First-principles data

Compound & Symmetry & Case & Functional & Calculated E$_g$ [eV] \\
\hline
RhPdZnGa & P4mm & (110) surface, 12.9 Å film & DFT (PBEsol) & 0.0 \\